Within PBEsol, with the gap widened to HSE06's, zinc-blende GaN (F-43m) (carriers: electrons) is found to have an ε_∞ (scissor-corrected to the HSE06 gap) of 5.2 and a total (electronic + ionic) dielectric constant with the gap shifted to that of HSE06 of 9.9.
Within PBEsol, with the gap widened to HSE06's, zinc blende BeTe (carriers: holes) is found to have an ε_∞ (scissor-corrected to the HSE06 gap) of 6.9 and a total (electronic + ionic) dielectric constant with the gap shifted to that of HSE06 of 7.7.
Cs3ErTe3 (C2/m) was studied in PBEsol, with the gap widened to HSE06's (remark: 4f levels left out), where its ε_∞ (scissor-corrected to the HSE06 gap) equals 3.6 and its total (electronic + ionic) dielectric constant with the gap shifted to that of HSE06 equals 7.6.
Within PBEsol, with the gap widened to HSE06's, SiC (P-3m1) (carriers: holes) is found to have an ε_∞ (scissor-corrected to the HSE06 gap) of 6.9 and a total (electronic + ionic) dielectric constant with the gap shifted to that of HSE06 of 9.5.
B3 BeS was studied in PBEsol, with the gap widened to HSE06's, where its ε_∞ (scissor-corrected to the HSE06 gap) equals 4.8 and its total (electronic + ionic) dielectric constant with the gap shifted to that of HSE06 equals 6.8.
Ag2AlBSe4 (I-4) was studied in PBEsol, with the gap widened to HSE06's, where its ε_∞ (scissor-corrected to the HSE06 gap) equals 6.7 and its total (electronic + ionic) dielectric constant with the gap shifted to that of HSE06 equals 9.3.